Simulation summary

With SCAN, we obtain for CsCl-type RhHo (remark: 4f moments left out) a Rh spin magnetic moment m_s of 0.00 Bohr magnetons.